Calculated properties

Ba2 Ca1 O6 Tc1 (#87) was studied in SevenNet-0 (machine-learned potential), where its cell volume V equals 303.8 Å³ and its number of formula units Z equals 2.

Al1 Ca3 Mg2 (#123) was studied in PET-MAD-S 1.6 (machine-learned potential), where its cell volume V equals 177.6 Å³ and its number of formula units Z equals 1.

Al1 Te2 Tl1 (#140) was studied in PBE, where its cell volume V (16 atoms) equals 520.0 Å³.

In2Ga3As3Bi2 (R3m) was studied in r2SCAN, where its cell volume V (hexagonal axes, 30 atoms) equals 860.5 Å³.

Within r2SCAN, Nb1 Ta1 W1 Zn1 (#139) is found to have a cell volume V (16 atoms) of 262.8 Å³ and a volume per atom of 16.42 Å³.

Within r2SCAN, Na2Ba6Nb2O9(PO4)2 (P-3m1) is found to have a cell volume V of 427.8 Å³, a number of formula units Z of 1 and a volume per atom of 14.75 Å³.

Within HSE06, zinc-blende ZnSe is found to have a cell volume V of 185.3 Å³ and a number of atoms in the cell of 8.

Ir3 Mg1 Nb2 (#123) was studied in PET-OMat-S (machine-learned potential), where its cell volume V equals 95.91 Å³, its number of formula units Z equals 1 and its volume per atom equals 15.98 Å³.

Within MACE-MPA-0 (machine-learned potential), Al4 Co3 Cu2 Ti3 (#21) is found to have a cell volume V of 328.8 Å³ and a number of formula units Z of 2.

Within PBE0, Cd1 F6 Pb2 (#71) is found to have a cell volume V (18 atoms) of 288.5 Å³.

Within r2SCAN, Nb2 Sn1 Ta1 (#123) is found to have a cell volume V (Z = 1) of 75.12 Å³.

Cd2 Hg1 S3 (#44) was studied in PET-OMAD-S (machine-learned potential), where its cell volume V (Z = 2) equals 299.0 Å³ and its volume per atom equals 24.92 Å³.

As1 Hf2 Ni1 P1 (#194) was studied in r2SCAN, where its cell volume V (Z = 2) equals 162.4 Å³ and its volume per atom equals 16.24 Å³.

Ca2AgN (Cmcm) was studied in PBEsol, where its cell volume V (16 atoms) equals 314.1 Å³.

Within PBEsol, CsRbK2Nb4O12 (I4/mmm) is found to have a cell volume V of 521.6 Å³ and a number of formula units Z of 2.

Within HSE06+D3, F4 Hg2 O3 S1 (#14) is found to have a cell volume V (Z = 4) of 585.2 Å³.

Ba1 O6 Pb1 Sr1 Ti1 (#25) was studied in SevenNet-0 (machine-learned potential), where its cell volume V (10 atoms) equals 147.7 Å³.

N6 Ta3 Y1 (#11) was studied in r2SCAN, where its cell volume V (Z = 2) equals 227.0 Å³.

Within SevenNet-l3i5 (machine-learned potential), CaCd2S3 (Cmmm) is found to have a cell volume V of 295.9 Å³ and a number of formula units Z of 2.

As4 Ca1 In2 Sr2 (#12) was studied in PBEsol, where its cell volume V (18 atoms) equals 476.1 Å³.

Within r2SCAN, Co3AlS4 (I-42m) is found to have a cell volume V of 292.8 Å³ and a number of formula units Z of 2.

Within PBEsol, rock-salt sodium bromide (#225) is found to have a cell volume V of 208.6 Å³, a number of atoms in the cell of 8 and a volume per atom of 26.08 Å³.

Within PET-OMAD-S (machine-learned potential), silicon(IV) oxide (#9) is found to have a cell volume V (24 atoms) of 370.3 Å³.

Within PET-OMAD-S (machine-learned potential), Ag2 In1 Ti1 (#225) is found to have a cell volume V (Z = 4) of 279.9 Å³.